Calculated properties

| Crystal | Symmetry | Method | Result |
|---|---|---|---|
| Au6 Ge1 Sn12 | R3̄, no. 148 | r2SCAN | Au 5d projected DOS at the Fermi level (states/eV per Au atom) 0.078; Sn 5s projected DOS at the Fermi level (states/eV per Sn atom) 0.075; Sn 5p projected DOS at the Fermi level (states/eV per Sn atom) 0.34; Ge 4s projected DOS at the Fermi level (states/eV per Ge atom) 0.043; Ge 4p projected DOS at the Fermi level (states/eV per Ge atom) 0.22 |
| LaNi2Ge2 | I4/mmm | r2SCAN | La 5d projected DOS at the Fermi level (states/eV per La atom) 0.87; La 4f projected DOS at the Fermi level (states/eV per La atom) 0.073; Ni 3d projected DOS at the Fermi level (states/eV per Ni atom) 0.95; Ge 4s projected DOS at the Fermi level (states/eV per Ge atom) 0.042; Ge 4p projected DOS at the Fermi level (states/eV per Ge atom) 0.44 |
| Ge2 Ir1 Ru1 Y2 | Pmc2₁, no. 26 | r2SCAN | Y 4d projected DOS at the Fermi level (states/eV per Y atom) 0.45; Ru 4d projected DOS at the Fermi level (states/eV per Ru atom) 0.56; Ir 5d projected DOS at the Fermi level (states/eV per Ir atom) 0.27; Ge 4s projected DOS at the Fermi level (states/eV per Ge atom) 0.030; Ge 4p projected DOS at the Fermi level (states/eV per Ge atom) 0.30 |
| Ba3Zn3Al | C2/m | r2SCAN | Ba 5d projected DOS at the Fermi level (states/eV per Ba atom) 0.95; Zn 3d projected DOS at the Fermi level (states/eV per Zn atom) 0.008; Al 3p projected DOS at the Fermi level (states/eV per Al atom) 0.97 |